- CdZnSe<sub>2</sub> (P3m1): DFT-PBEsol cell volume V 100.9 Å³, number of formula units Z 1
- zircon-type lutetium vanadate (I4<sub>1</sub>/amd): DFT-r2SCAN cell volume V 307.9 Å³, number of formula units Z 4
- eta8-Cu<sub>5</sub>Sn<sub>4</sub>: DFT-r2SCAN unit-cell volume 628.6 Å³, number of atoms in the cell 36
- In<sub>2</sub>GaAsPSb (P1): DFT-PBEsol unit-cell volume 163.1 Å³, number of formula units Z 1
- SrAgGa<sub>2</sub>Sn (Imm2): DFT-r2SCAN cell volume V (Z = 2) 233.0 Å³
- beta-strontium carbodiimide: DFT-r2SCAN volume of the conventional unit cell (hexagonal axes) 206.3 Å³, number of atoms in the cell 12
- Bi<sub>2</sub>O<sub>2</sub>Se (bismuth oxyselenide) (R-3m): PBE+D3 cell volume (hexagonal axes) 310.8 Å³, number of atoms in the cell 15, volume per atom 20.72 Å³
- ordered Hg<sub>0.75</sub>Zn<sub>0.25</sub>Se (I-42m): sX-LDA unit cell volume (16 atoms) 431.1 Å³, volume per atom 26.95 Å³
- Ca<sub>3</sub>Ga<sub>2</sub>N<sub>4</sub> (C2/c): r²SCAN+rVV10 volume of the unit cell 486.4 Å³, number of atoms in the cell 36
- Zr2CN (R-3m): DFT-PBEsol cell volume V (hexagonal axes, Z = 3) 147.3 Å³, volume per atom 12.27 Å³
- CaBe<sub>3</sub>O<sub>4</sub> (C2): DFT-r2SCAN unit cell volume (Z = 2) 162.1 Å³, volume per atom 10.13 Å³
- InAl3Sb4 (I4/mmm): PET-MAD-S 1.6 (machine-learned potential) cell volume 395.1 Å³, number of atoms in the cell 16
- HgCdSTe (P-4m2): DFT-PBE conventional cell volume 250.0 Å³, number of formula units Z 2
- NbRuBi (F-43m): PET-MAD-S 1.6 (machine-learned potential) conventional cell volume (12 atoms) 245.7 Å³
- C5H13ClN2O2 (P21): r²SCAN+rVV10 conventional cell volume (46 atoms) 383.2 Å³
- ZnCrAsO6 (P42nm): r²SCAN+U cell volume (Z = 2) 172.3 Å³
- FeW<sub>2</sub>N<sub>5</sub> (C222<sub>1</sub>): DFT-r2SCAN cell volume 498.9 Å³, number of formula units Z 4, volume per atom 15.59 Å³
- Al<sub>9</sub>P (Pmm2): DFT-r2SCAN unit cell volume (Z = 8) 1354 Å³
- LiGaO<sub>2</sub> (lithium metagallate) (I-42d): MACE-MPA-0 (machine-learned potential) volume of the conventional unit cell 180.6 Å³, number of formula units Z 4
- Fe<sub>2</sub>CoPt<sub>6</sub> (Fmmm): DFT-r2SCAN unit-cell volume 514.4 Å³, number of formula units Z 4
- Pb<sub>4</sub>MgSe<sub>3</sub>Te<sub>2</sub> (R-3m): GFN1-xTB (tight binding) cell volume (hexagonal axes, 30 atoms) 791.3 Å³
- FrSeO<sub>2</sub>F (P2<sub>1</sub>/m): r²SCAN+D3(BJ)-ATM volume of the unit cell (Z = 2) 235.5 Å³
- Zr<sub>6</sub>Cr<sub>7</sub> (C2/m): DFT-r2SCAN cell volume (Z = 2) 473.2 Å³, volume per atom 18.20 Å³
- spinel zinc iron oxide: r²SCAN+rVV10 volume of the unit cell (56 atoms) 592.5 Å³